{"formula": "Mg₂VN₃ (magnesium vanadium nitride)", "sg": "Cmc2₁, no. 36", "case": "vacant magnesium site (Va_Mg)", "xc": "r²SCAN with HSE06 band edges", "(-1/-2) charge transition level above the VBM [eV]": 1.09, "(-1/-2) charge transition level below the CBM [eV]": 1.96}
{"formula": "MgSi₄ (magnesium silicide)", "sg": "I4/m, no. 87", "xc": "DFT-PBEsol", "phonon contribution to the basal-plane electrical resistivity at room temperature [μΩ-cm]": 16.40, "c-axis ρe-ph at room temperature [μΩ-cm]": 9.598, "electron-phonon coupling constant λ": 1.058, "electron MFP at room temperature [nm]": 6.061}
{"formula": "NbBa₃As₃O", "sg": "Pnma, no. 62", "xc": "r²SCAN+rVV10", "hull distance [meV per atom]": 0.0, "energy of cohesion [eV atom⁻¹]": 4.88, "calculated density [g cm⁻³]": 4.89}
{"formula": "Ba₄YLu₃O₁₀ (barium yttrium lutetium oxide)", "sg": "C2, no. 5", "xc": "DFT-r2SCAN", "remark": "doubtful", "hole conductivity effective mass (directional harmonic mean) [m₀]": 0.962}
{"formula": "TiScSbO₆", "sg": "P3̄1c, no. 163", "case": "vacant antimony site (Va_Sb), in the growth that favours it most", "xc": "r²SCAN with HSE06 band edges", "defect formation energy at the valence band maximum (q = +3) [eV]": 3.42, "defect formation energy at the valence band maximum (q = +2) [eV]": 4.97, "defect formation energy at the valence band maximum (q = 0) [eV]": 6.63, "defect formation energy at the valence band maximum (q = -2) [eV]": 10.42, "defect formation energy at the valence band maximum (q = -3) [eV]": 12.41, "defect formation energy at the valence band maximum (q = -5) [eV]": 16.84}
{"formula": "intermetallic BaZn", "sg": "Pm3̄m, no. 221", "xc": "DFT-r2SCAN", "E_form [eV atom⁻¹]": -0.16}
{"formula": "MgTiTe2", "sg": "P63/mmc", "case": "on the lattice of MgZrTe2", "xc": "DFT-PBEsol", "bulk modulus [GPa]": 51}
{"formula": "intermetallic RuRh₂Pd₂", "sg": "P3̄m1, no. 164", "xc": "DFT-r2SCAN", "E_form [eV atom⁻¹]": 0.03}